Calculated properties

Crystal; Symmetry; Case; Method; Remark; (1+/0) charge transition level above the VBM [eV]; (1+/0) charge transition level below the CBM [eV]
CaAgBi; P63mc; Pm on Ca's site; r²SCAN+rVV10 with HSE06 band edges; 4f levels left out; 0.12; 0.00